Simulation summary

crystalline Ag3Ni electrode on Al2O3, interfacial oxygen 4.5 nm⁻² / r2SCAN with HSE06 band edges (remark: a learned potential made the glass; doubtful) / p-type Schottky barrier: 2.637 eV
AlHf electrode on HfO2 / r2SCAN with HSE06 band edges (remark: a learned potential made the glass; doubtful) / p-type Schottky barrier: 4.31 eV
B0.8Ta0.2O1.7/GaN heterojunction / r2SCAN with hybrid band edges (remark: a learned potential made the glass) / VBO (barrier for holes): 2.038 eV
Sr3Ir electrode on Al2O3 / r2SCAN with HSE06 band edges (remark: a learned potential made the glass; doubtful) / p-type Schottky barrier: 5.11 eV
AlMg electrode on ZrO2 / r2SCAN with HSE06 band edges (remark: a learned potential made the glass; doubtful) / p-type Schottky barrier: 4.33 eV
crystalline NbTiN2 electrode on Al2O3, interfacial oxygen 2 nm⁻² / r2SCAN with HSE06 band edges (remark: a learned potential made the glass; doubtful) / p-type Schottky barrier: 3.733 eV
monolayer PbI2 on Au(110) / r2SCAN+rVV10 with HSE06 band edges (remark: this method failed a lab check: a barrier's change between two contacts, against spectra) / p-type Schottky barrier: 2.38 eV
Tm0.6Al0.4O1.5/GaN heterojunction / r2SCAN with hybrid band edges (remark: a learned potential made the glass; 4f levels left out) / VBO (barrier for holes): 1.258 eV
Ti3Be electrode on SiO2 / r2SCAN with HSE06 band edges (remark: a learned potential made the glass; doubtful) / p-type Schottky barrier: 5.57 eV